Formula & Symmetry & Functional & Result \\
\hline
ErTi2Ga4 intermetallic & I4/mmm & r2SCAN meta-GGA & total mag. moment w/o 4f contribution 0.00 μB per formula unit \\
DyCrTeO6 & P-31c & r2SCAN+U & total mag. moment w/o 4f contribution 0.00 μB per formula unit \\
neodymium iridium oxide Nd3IrO7 & Pm & r2SCAN meta-GGA & total mag. moment w/o 4f contribution 0.00 μB per formula unit \\
potassium promethium plutonium oxide K2PmPuO6 & Fm-3m & r2SCAN meta-GGA & total mag. moment w/o 4f contribution 0.00 μB per formula unit \\
TmCo3P2 & Pmmn & r2SCAN meta-GGA & total mag. moment w/o 4f contribution 1.08 μB per formula unit; μ₀M (excl. 4f moments) 0.17 T; degree of spin polarisation at the Fermi energy in per cent (4f moments omitted) 10 \\
Tm3Al2 & P42/mnm & r2SCAN meta-GGA & total mag. moment w/o 4f contribution 0.00 μB per formula unit \\
samarium cobalt hydride Sm2Co17H3 & R-3m & r2SCAN meta-GGA & total mag. moment w/o 4f contribution 27.37 μB per formula unit; μ₀M (excl. 4f moments) 1.30 T; degree of spin polarisation at the Fermi energy in per cent (4f moments omitted) -63 \\
dysprosium manganese oxide DyMn2O5 & Pbam & r2SCAN+U & total mag. moment w/o 4f contribution 0.00 μB per formula unit \\
terbium iron germanide TbFeGe2 & P21/m & r2SCAN meta-GGA & total mag. moment w/o 4f contribution 0.00 μB per formula unit \\
Tb2CuB8O16 & P21/c & r2SCAN meta-GGA & total mag. moment w/o 4f contribution 1 μB per formula unit; μ₀M (excl. 4f moments) 0.044 T \\
barium erbium cobalt oxide BaEr2CoO5 & Immm & r2SCAN+U & total mag. moment w/o 4f contribution 0.00 μB per formula unit \\
Tb2Fe3Si5 & P4/mnc & r2SCAN meta-GGA & total mag. moment w/o 4f contribution 0.00 μB per formula unit \\
Dy6Mn23 intermetallic & Fm-3m & r2SCAN meta-GGA & total mag. moment w/o 4f contribution 34.89 μB per formula unit; μ₀M (excl. 4f moments) 0.79 T; degree of spin polarisation at the Fermi energy in per cent (4f moments omitted) 82 \\